DFT results

We ran r²SCAN + SOC on electron transport in Al7GaN8 (Cm) and found that its Seebeck coefficient at 300 K (doping 1e+18 per cm³) is -340 μV/K, its Seebeck coefficient at 300 K (doping 1e+19 per cm³) is -157 μV/K and its Seebeck coefficient at 300 K (doping 1e+20 per cm³) is -43 μV/K. We ran HSE06 + SOC on electrons in CsLuCdTe3 (Cmcm) and found that its Seebeck coefficient at 300 K (doping 1e+18 per cm³) is -460 μV/K, its Seebeck coefficient at 300 K (doping 1e+19 per cm³) is -268 μV/K, its Seebeck coefficient at 300 K (doping 1e+20 per cm³) is -110 μV/K and its Seebeck coefficient at 300 K (doping 1e+21 per cm³) is -26 μV/K. We ran HSE06 + SOC on p-type conduction in InYBa2Te5 (Cmc2_1) and found that its Seebeck coefficient at 300 K (doping 1e+18 per cm³) is 440 μV/K, its Seebeck coefficient at 300 K (doping 1e+19 per cm³) is 254 μV/K, its Seebeck coefficient at 300 K (doping 1e+20 per cm³) is 114 μV/K and its Seebeck coefficient at 300 K (doping 1e+21 per cm³) is 21 μV/K. When p-type conduction in cesium hexafluorotitanate (Fm-3m) is calculated with HSE06 + SOC (remark: The holes are so heavy that they may hop rather than move in bands, which the calculation assumes), the Seebeck coefficient at 300 K (doping 1e+18 per cm³) is 868 μV/K, the Seebeck coefficient at 300 K (doping 1e+19 per cm³) is 670 μV/K, the Seebeck coefficient at 300 K (doping 1e+20 per cm³) is 471 μV/K and the Seebeck coefficient at 300 K (doping 1e+21 per cm³) is 272 μV/K.